Simulation summary

compound, space group, system, method, remark, solution energy E_sol at solute saturation [eV], volume change [Å³ per solute atom]
V2C, P-3m1, dilute Cu solute, r2SCAN, it replaces V, 2.37, -0.1
L12 Cu3Au, Pm-3m, single palladium impurity atom, r2SCAN, it replaces Au, 0.00, -2.9